Simulation summary

Compound; Symmetry; Case; Theory; Seebeck coefficient at 600 K and a carrier concentration of 1e+18 cm⁻³ [μV K⁻¹]; Seebeck coefficient at 600 K and a carrier concentration of 1e+19 cm⁻³ [μV K⁻¹]; Seebeck coefficient at 600 K and a carrier concentration of 1e+20 cm⁻³ [μV K⁻¹]; Seebeck coefficient at 600 K and a carrier concentration of 1e+21 cm⁻³ [μV K⁻¹]
ZnLa2BaS5; I4/mcm, tetragonal; electron transport; r²SCAN with spin–orbit coupling; -524; -328; -152; -42